Formula & Space group & Functional & Remark & Result \\
\hline
hexagonal Sr1 Zn5 & P6/mmm, No. 191 & AM05 & - & volume of the conventional unit cell (6 atoms) 104.5 Å³; volume per atom 17.41 Å³ \\
rhombohedral Cr1 Ge6 Sn6 Te13 & R3, No. 146 & r2SCAN & - & volume of the conventional unit cell (hexagonal axes) 2321 Å³; number of atoms in the cell 78; volume per atom 29.76 Å³ \\
NbWMo2C2 & P21 & r2SCAN & - & volume of the conventional unit cell (12 atoms) 153.2 Å³ \\
trigonal C1 O2 V6 & P-31m, No. 162 & r2SCAN+rVV10 & - & volume of the conventional unit cell 94.83 Å³; number of formula units Z 1; volume per atom 10.54 Å³ \\
SmPdZn & P-62m & r2SCAN & - & volume of the conventional unit cell 181.9 Å³; number of atoms in the cell 9 \\
Sc2OSeTe & Cm & PBEsol & doubtful: the cells may differ in a second way, such as a distortion that only some of them made, so their differences needn't come from the stated change & volume of the conventional unit cell 592.8 Å³; number of formula units Z 6 \\
monoclinic S2 Se3 Sn6 & C2/m, No. 12 & PET-OMAD-S (machine-learned potential) & - & volume of the conventional unit cell 551.7 Å³; number of atoms in the cell 22 \\
Ba3Ga3Si2VO14 & P321 & SevenNet-0 (machine-learned potential) & - & volume of the conventional unit cell 329.9 Å³; number of atoms in the cell 23 \\
tetragonal B1 Ga1 Na2 O4 & I-4, No. 82 & HSE03 & - & volume of the conventional unit cell 171.1 Å³; number of atoms in the cell 16 \\
cubic Mo3 Ni1 & Pm-3m, No. 221 & LDA & - & volume of the conventional unit cell 54.90 Å³; number of formula units Z 1 \\
monoclinic F8 Hg1 Tl2 & C2/m, No. 12 & r2SCAN & - & volume of the conventional unit cell (Z = 2) 342.8 Å³ \\
LiNbO3-type LiTaO3 & - & LDA & - & volume of the conventional unit cell (hexagonal axes, Z = 6) 306.6 Å³ \\